We ran r²SCAN on In₄Ba (C2/m) and found that its ΔHf is -0.5 eV/atom.